Formula, Symmetry, Case, Functional, Remark, Result
Sc₂NS, "R3̄m, #166", -, G₀W₀@r²SCAN, -, τ_e at 2 eV (G₀W₀) 4.3 fs; G0W0 electron inelastic mean free path at 2 eV 1.4 nm; G0W0 electron inelastic mean free path at 5 eV 0.4 nm
LuSc2InN4, P4/mmm, -, PET-MAD-S 1.6 (machine-learned potential), -, lowest optical phonon frequency at Γ (imaginary shown as negative) 129.9 1/cm
CdZnSe2, Pmn21, -, r²SCAN+rVV10, -, incompressibility 60 GPa
Ga₂SrGe₂O₈, "P2₁/c, #14", Ga-on-Sr antisite, r²SCAN with HSE06 band edges, -, "ZPL energy for hole capture by the 0 charge state 2.90 eV; relaxation energy E_rel (hole capture, initial charge 0) 1.44 eV; avg. phonon energy (h⁺ capture at q = 0) 45 meV; classical barrier for nonradiative hole capture in charge state 0 0.37 eV; PL band maximum ħω_max for radiative capture of a VBM hole in charge state 0 1.46 eV; FWHM at 300 K of the luminescence from hole capture by a centre of charge 0 0.72 eV"
ZrPdLi₄O₆, "C2, #5", -, r2SCAN, -, calculated energy band gap 2.20 eV
Al₃Ag, "P6₃/mmc, #194", -, r2SCAN, -, density 4.379 g/cm³; mean nearest-neighbor separation 2.639 Å; a 4.501 Å; unit-cell parameter c 8.162 Å; ⟨d⟩ from the Ag site to its 11 NNs 2.806 Å
GaIrNi₂, "P4/mmm, #123", -, r2SCAN, -, net magnetic moment μ 0.26 Bohr magnetons per atom
CuPtPd₂, "Cmcm, #63", -, r2SCAN, -, zz component of the Pd electric-field-gradient tensor in its principal axis system -0.92 ×10²¹ V/m²; (V_xx − V_yy)/V_zz at the Pd site 0.45; magnitude of e²qQ/h at the Pd site 14.7 MHz; highest Pd NQR frequency 4.26 MHz; zz component of the Cu electric-field-gradient tensor in its principal axis system -0.37 ×10²¹ V/m²; (V_xx − V_yy)/V_zz at the Cu site 0.47
Co₂NaRb₃Cl₈, "P3̄m1, #164", -, r²SCAN+U+rVV10, -, electron mass m* in the basal (ab) plane 38 m₀; electron effective mass along c 14 m₀
Ga₄Mn, "Im3̄m, #229", -, r2SCAN, -, DOS at the Fermi level 0.22 per eV per atom
Mg₈SeSTe₆, "Pm, #6", uniaxially strained by +1% along [010], HSE06, -, lowest optical phonon frequency at Γ (imaginary shown as negative) 44.18 1/cm
stannite HgCu₂SiTe₄, "I4̄2m, #121", P atom occupying a Si lattice site, r²SCAN+rVV10 with HSE06 band edges, -, FWHM at 300 K of the luminescence from hole capture by a centre of charge 0 0.19 eV
ZnCs₂Cl₂Br₂, "I4/mmm, #139", -, r²SCAN-L, -, heat of formation -1.75 eV atom⁻¹
"B-for-Si substitution at the TiSi₂(010)/Si(001) interface, TiSi₂ in the C54 phase", -, 1.35×10¹⁴/cm², HSE06, another sort of site lies lower; the contact is strongly strained; the reference site may not be converged; an idealized interface; the same calculation in r2SCAN failed its lab check, E_seg (from bulk Si) -1.20 eV; segregation energy referenced to the C54-TiSi₂ interior (negative favours the interface) -2.22 eV; energy cost of moving the dopant from bulk silicon into bulk C54-phase TiSi₂ 1.03 eV
Ta3S5, P1, -, r2SCAN, -, average Ta Bader charge 1.71 e; average S Bader charge -1.03 e
Co₆FeMo, "P4/mmm, #123", -, r²SCAN with spin–orbit coupling, -, net spin magnetization 1.29 T
CaAuSi, Pnma, -, r2SCAN, -, "unscreened Drude plasma frequency ħω_p 4.19 eV; minimum principal-axis bare plasma energy ħω_p,min 3.32 eV; lowest plasmon energy 13.66 eV; solar absorptance α_s (opaque) 49 %; light transmittance τ_v of a 10 nm layer 32 %; hyperbolic bandwidth 0.00 eV"
cerium pyrosilicate (Ce₂Si₂O₇), "P2₁/c, #14", -, r²SCAN+U, -, B/G 2.44; longitudinal wave velocity 5.30 km/s; shear-wave speed c_s 2.73 km/s; average sound velocity 3.06 km/s; Debye temperature (Θ_D) 376 K; minimum lattice contribution to the thermal conductivity 1.0 W/mK
Ni2Cl5F3, Cm, -, HSE06, not the ground state; doubtful, heat of formation -0.98 eV atom⁻¹
PtRu₂La₄, "Cc, #9", -, r2SCAN, -, volume 26.4 A^3/atom
MgNi2Zn2, P4/mbm, -, r2SCAN, -, interband part of Im ε(ω) at a photon energy of 3 eV 12; interband part of Im ε(ω) at a photon energy of 5 eV 6.9
V₆SiC₃, "P2₁/m, #11", "In atom occupying a Si lattice site, site fraction 1/4", OFR2, -, density of states N(E) averaged over approximately E_F ± 0.4 eV 0.670 states/eV per atom
Co3NCl2I, Pm, -, r²SCAN+rVV10, doubtful: two programs disagree under rVV10, "density 5.098 g/cm³; b lattice parameter 3.511 Å; unit-cell parameter c 6.282 Å; ∠(a, c) of the conventional cell 91.39 °"
TiBa₂OF₆, "Cc, #9", "interstitial H atom, defect formation energy minimized over growth conditions", r²SCAN with HSE06 band edges, further charges may be stable, "E_f(q = +1, E_F = E_VBM) -3.46 eV; E_f(q = 0, E_F = E_VBM) 0.55 eV; E_f(q = -1, E_F = E_VBM) 7.27 eV"
VTi₂Sb, "P4₂/mmc, #131", -, r2SCAN, -, N(E_F) with SOC 1.07 per eV per atom
cubic Mg₃NF₃ (100) with a cubic Si (100) overlayer, -, -, r²SCAN+rVV10 with HSE06 band edges, -, valence-band edge of the film above that of the substrate 3.03 eV; conduction-band edge of the film above that of the substrate -1.33 eV
PdMgCaGe₂, "I4̄m2, #119", -, r2SCAN, -, optical absorption per unit volume of a small spherical particle in water between 400 and 700 nm 16 μm²/μm³; optical absorption per unit volume of a small spherical particle in water between 700 and 1350 nm 10 μm²/μm³
Zn₃CuLa₂Ge₄, "P4̄m2, #115", -, r2SCAN, -, bulk resistivity times mean free path along the axis where the product is largest 106 ×10⁻¹⁶ Ω m²
2H-TaLiSe₂, -, "temperature: 300, bands: hse06, carriers: holes, doping: 19", strained cells' stresses (r²SCAN), -, longitudinal (P-wave) modulus fed into AMSET 139 GPa
PbEu2SnTe4, P4/mmm, -, r²SCAN+rVV10 shifted to the HSE06 gap, -, refractive index in the long-wavelength limit 3.92; high-frequency dielectric constant ε_∞ 15.4; refractive index at 589 nm 4.37; double refraction at long wavelengths 0.167; Δn(589 nm) 0.788; photon energy at which the direct absorption coefficient reaches 1 μm⁻¹ 1.09 eV
TaAgTlKSe₄, "I222, #23", -, r²SCAN+D3(BJ)-ATM, -, volume 27.2 A^3/atom
monolayer Sb₂Te₂Se stacked on monolayer Bi₂Te₂Se, -, -, r²SCAN+rVV10 with HSE06 band edges, this method failed a lab check: barrier for holes, valence-band edge of the bottom layer above that of the top layer -0.457 eV